{"formula": "orthorhombic GeSi₅", "sg": "Pmma, orthorhombic", "xc": "r²SCAN+rVV10", "κph,a (300 K, r2SCAN BTE) [W/(m K)]": 69.94, "lattice thermal conductivity along the b axis at room temperature (BTE, r2SCAN) [W/(m K)]": 64.13, "r2SCAN BTE lattice thermal conductivity along c at room temperature [W/(m K)]": 32.75, "phonon mean free path at 50% cumulative lattice thermal conductivity at room temperature (BTE, r2SCAN) [nm]": 352.6, "directionally averaged lattice thermal conductivity κl at room temperature for a monoisotopic composition (Peierls–Boltzmann equation, r2SCAN) [W/(m K)]": 60.86, "proportion of heat-carrying phonon scattering due to four-phonon interactions in an r2SCAN BTE calculation at room temperature [%]": 5.0}
{"formula": "ZnAlBiTe", "sg": "R3m", "case": "(10-14) surface", "xc": "r²SCAN+rVV10", "surface energy σ [J/m^2]": 0.64}
{"formula": "MgTiAu4", "sg": "Cmmm", "xc": "HSE06", "softest optical mode frequency at q = 0 (negative if unstable) [cm-1]": 34.20}
{"formula": "amorphous MgAl2O4", "case": "interstitial C, mean over sites", "xc": "HSE06", "remark": "this method missed its lab check; a learned potential made the glass; often inside a band", "vertical (Franck–Condon) 0 → -1 transition level above the VBM [eV]": 5.32, "0 → -1 charge transition level below the conduction band bottom, atoms fixed in the relaxed structure of charge state 0 [eV]": -0.14, "vertical (Franck–Condon) -1 → -2 transition level above the VBM [eV]": 6.21, "-1 → -2 charge transition level below the conduction band bottom, atoms fixed in the relaxed structure of charge state -1 [eV]": -1.04}
{"formula": "tetragonal Co₂In₂O₇", "sg": "I4₁/amd, tetragonal", "xc": "r²SCAN+U", "hole effective mass in the ab plane [mₑ]": 8.5, "hole effective mass along the c axis [mₑ]": 1.6}
{"formula": "rhombohedral Y₂Rh₃Pt", "sg": "R3̄m, rhombohedral", "xc": "r2SCAN", "CIE L*": 83, "CIELAB a*": 2, "colour coordinate b*": 0.00, "chroma C*": 2}
{"formula": "Y3Au2Sn4", "sg": "C2/m", "xc": "r2SCAN", "dip position in the reflection spectrum [nm]": 670, "reflectivity at the dip [%]": 46}
{"formula": "rhombohedral CaLa₂Si₂S₂", "sg": "R3̄m, rhombohedral", "xc": "r2SCAN", "enthalpy of formation [eV/atom]": -1.72}
{"formula": "trigonal Y₃As₂P", "sg": "P3̄m1, trigonal", "xc": "r2SCAN", "remark": "metallic, and in good metals electrons carry most of the heat", "Pugh's ductility index (B/G)": 1.42, "compressional wave velocity [km/s]": 5.64, "shear sound velocity [km/s]": 3.40, "Debye-averaged speed of sound [km/s]": 3.76, "Debye temperature θD [K]": 387, "minimum lattice thermal conductivity κ_min [W/(m K)]": 0.83}
{"formula": "rhombohedral RbIrF₆", "sg": "R3̄m, rhombohedral", "xc": "r2SCAN", "magnitude of ms(Ir) with SOC [μ_B]": 0.77}
{"formula": "monoclinic Mo₂Pd₆Pt", "sg": "C2/m, monoclinic", "xc": "r2SCAN", "CIE L*": 86, "CIELAB a*": -1, "colour coordinate b*": -1, "chroma C*": 1}
{"formula": "lithium telluride (110) covered by Pt₅Se₄ (001)", "xc": "r²SCAN+rVV10", "d_min (film–substrate) [Å]": 2.60, "interface dipole potential step ΔV [eV]": 0.858}
{"formula": "C23H13NO2", "sg": "P21/m", "xc": "r²SCAN+rVV10", "electron effective mass for density of states calculations [mₑ]": 13, "conduction band effective density of states Nc at room temperature [cm^-3]": 1.1e+21, "energy separation to the next conduction band [eV]": 0.00, "hole effective mass mh* [mₑ]": 12, "effective hole mass for density of states calculations [mₑ]": 8.7, "valence band effective density of states Nv at room temperature [cm^-3]": 6.4e+20}
{"formula": "cubic NbO", "sg": "Pm3̄m, cubic", "case": "partner: Ni(111), face: (1 1 0)", "xc": "r²SCAN+rVV10", "r2SCAN+rVV10 work of adhesion Wad with Ni(111) [J/m^2]": 3.81, "Wad/W_coh with Ni(111) (r²SCAN+rVV10)": 0.77}
{"formula": "Rb3Co2H9", "sg": "P63/mmc", "xc": "r2SCAN", "enthalpy of formation [eV/atom]": -0.24}
{"formula": "trigonal SrCrTeO₆", "sg": "P3̄1c, trigonal", "xc": "r²SCAN shifted to the HSE06 gap", "long-wavelength index of refraction": 1.93, "electronic dielectric constant": 3.72, "n(589 nm)": 1.98, "Δn(λ → ∞)": 0.162, "birefringence at 589 nm": 0.199, "νd": 18}
{"formula": "rhombohedral Ce₂UOs₃", "sg": "R3̄m, rhombohedral", "xc": "r2SCAN", "Ce-5d N(EF) per eV per Ce atom": 0.31, "Ce-4f N(EF) per eV per Ce atom": 1.39, "U-6d N(EF) per eV per U atom": 0.44, "U-5f N(EF) per eV per U atom": 1.35, "Os-5d N(EF) per eV per Os atom": 0.19}
{"formula": "monoclinic Mn₃Sn₃Te₂O₁₆", "sg": "Cm, monoclinic", "xc": "r²SCAN+U", "energy above the convex hull [meV per atom]": 140, "ρ_calc [g/cm³]": 5.57, "spin-orbit-corrected formation energy per atom [eV/atom]": -1.599}
{"formula": "Y2Pd2Ga", "sg": "Immm", "xc": "r2SCAN", "real part of the dielectric constant at a wavelength of 633 nm": -7.1, "imaginary part of the dielectric function at 633 nm": 14}
{"formula": "rhombohedral Hf₂TaV₃N₆", "sg": "R32, rhombohedral", "xc": "PBEsol", "volume per atom [Å^3/atom]": 9.7}
{"formula": "ML antimonene on a titanium nitride (100) electrode", "xc": "r²SCAN+rVV10 with HSE06 band edges", "remark": "this method failed a lab check: a barrier's change between two contacts, against spectra", "ΦBn [eV]": 0.272, "ΦBp [eV]": 1.197}
{"formula": "cubic In₃BN₄", "sg": "P4̄3m, cubic", "xc": "SevenNet-0 (machine-learned potential)", "softest optical mode frequency at q = 0 (negative if unstable) [cm-1]": 107.0}
{"formula": "monoclinic La₄Cu₂Au₅", "sg": "P2/m, monoclinic", "xc": "r2SCAN", "elastic tensor component C46 [GPa]": -3.8}
{"formula": "Pt2Al3", "sg": "P-3m1", "case": "(01-11) surface, ending in Al over Pt", "xc": "r2SCAN", "surface energy σ [J/m^2]": 1.34}
{"formula": "monoclinic MoRu₂", "sg": "C2/m, monoclinic", "case": "[100] axis strained uniaxially by +3%", "xc": "WC", "calculated band-gap energy [eV]": 0.00}
{"formula": "KTlAgF6", "sg": "C2", "xc": "r2SCAN", "μ_0M_s [T]": 0.071}
{"formula": "orthorhombic Y₃Si₅", "sg": "Fdd2, orthorhombic", "xc": "r2SCAN", "reflectance at 450 nm [%]": 49, "reflectance at 550 nm [%]": 54, "reflectance at 633 nm [%]": 52, "reflectance at 650 nm [%]": 51}
{"formula": "orthorhombic CdAs", "sg": "Pbca, orthorhombic", "xc": "r2SCAN", "electronic dielectric constant": 17.8, "lattice contribution to the permittivity ε_latt": 10.4, "optical index n": 4.22, "birefringence": 0.137, "normal-incidence reflectivity from ε∞": 0.381, "electronic polarizability [Å³ per formula unit]": 9.71}
{"formula": "tetragonal Ti₂GaSb₃", "sg": "P4̄m2, tetragonal", "xc": "r2SCAN", "softest optical mode frequency at q = 0 (negative if unstable) [cm-1]": 87.29}
{"formula": "Ti8Sb", "sg": "I4/mmm", "xc": "r2SCAN", "ρ_calc [g/cm³]": 5.29, "energy relative to competing phases [meV per atom]": 45, "cohesive energy of the solid [eV/atom]": 4.60, "N(EF) [per eV per atom]": 1.11}
{"formula": "monoclinic Rb₂KCeCl₆", "sg": "P2₁/c, monoclinic", "xc": "r²SCAN+U", "electron effective mass for density of states calculations [mₑ]": 34, "conduction band effective density of states Nc at room temperature [cm^-3]": 4.9e+21, "gap to the next-higher conduction band in the same spin channel [eV]": 0.00, "opposite-spin CB edge relative to the overall CB minimum [eV]": 0.83, "effective hole mass for density of states calculations [mₑ]": 23, "valence band effective density of states Nv at room temperature [cm^-3]": 2.8e+21}
{"formula": "hexagonal Hf₅Ge₃P", "sg": "P6₃/mcm, hexagonal", "xc": "r2SCAN", "imaginary dielectric function ε2 (interband only) at 0.5 eV": 41, "imaginary dielectric function ε2 (interband only) at 0.75 eV": 29, "imaginary dielectric function ε2 (interband only) at 1 eV": 30, "imaginary dielectric function ε2 (interband only) at 1.25 eV": 26, "imaginary dielectric function ε2 (interband only) at 1.5 eV": 23, "imaginary dielectric function ε2 (interband only) at 2 eV": 20}